DFT results

At the HSE06 hybrid DFT level, a complex of a substitutional Hf impurity at the Si site and a substitutional C impurity at the Si site in β-Si3N4 shows an E(2−/3−) - E_VBM of 4.69 eV and an E_CBM - E(2−/3−) of 1.09 eV.